First-principles data

With r2SCAN, we obtain for O6RuSnSr2 (P4/mmm, tetragonal) (remark: another spin order may be lower) a magnetic moment per formula unit of 2.03 μB.
Calculations on CrMg5Ni2O8 (P4/mmm, tetragonal) with r2SCAN+rVV10 (remark: another spin order may be lower) yield a net magnetic moment of 7.20 μB/formula unit.
With BLYP, we obtain for Ba4O10Ru3 (Cmce, orthorhombic) (remark: in its own antiferromagnetic order) a magnetic moment of 0.00 μB per formula unit.
Calculations on F6NO2Pt (Cmmm, orthorhombic) with HSE06+D3(BJ) yield a total spin moment of 1.0 μB/formula unit.
Calculations on Fe2MnNi5 (Cmmm, orthorhombic) with r2SCAN-L (remark: another spin order may be lower) yield a net magnetic moment of 11.69 μB/formula unit.
With HSE06, we obtain for CrNbN2 (R-3m) (remark: another spin order may be lower) a magnetic moment of 1.82 μB/formula unit.
With r2SCAN, we obtain for Ir13Mn4Nd2 (R3m, rhombohedral) (remark: 4f moments left out) a total spin moment of 3.06 μB/formula unit.
Calculations on CdCu2S4Si (I-42m, tetragonal) with r2SCANh yield a net moment per formula unit of 0.00 μB.
With r2SCAN+rVV10, we obtain for Cl24Ge4PdRb6 (Cm, monoclinic) a total magnetic moment of 0.00 μB per formula unit.
Calculations on AuInTh (P63mc, hexagonal) with r2SCAN yield a M_tot per f.u. of 0.00 μ_B.
Calculations on Cr4Cu3LuO12 (Im-3, cubic) with PBEsol (remark: another spin order may be lower) yield a magnetic moment of 6.02 μB per formula unit.
Calculations on Ag8AuCd3Ge4Se4Te12 (Cm, monoclinic) with r2SCAN+rVV10 yield a net magnetic moment of 0.00 μB/formula unit.
With PBEsol, we obtain for Ge4MnS5 (I4, tetragonal) (remark: not the ground state) a net magnetic moment of 5.0 μB per formula unit.
With r2SCAN+rVV10, we obtain for Br4KMo (P2/c, monoclinic) a total magnetic moment of 0.00 μB/formula unit.
Calculations on K2P2Pd (I41/amd, tetragonal) with r2SCAN+rVV10 yield a total moment μ_tot of 0.00 μB per formula unit.
With r2SCAN, we obtain for Fe3Pd3Pt2 (P-4m2, tetragonal) (remark: another spin order may be lower) a total spin moment per formula unit of 11.29 μB.